First-principles data

Crystal; Symmetry; Method; Result
TiNbAlC; P-3m1; r²SCAN; "product of λ and the phonons' mean square energy in r2SCAN, with any correction for spin-orbit coupling 322 meV²; logarithmic mean energy of the phonons that couple in r2SCAN, with any correction for spin-orbit coupling 29.9 meV"
Pd2Te3; R-3m; Eliashberg theory (on r2SCAN's linear response, with PBEsol's spin-orbit correction); "product of λ and the phonons' mean square energy in r2SCAN, with any correction for spin-orbit coupling 62 meV²; logarithmic mean energy of the phonons that couple 8.7 meV"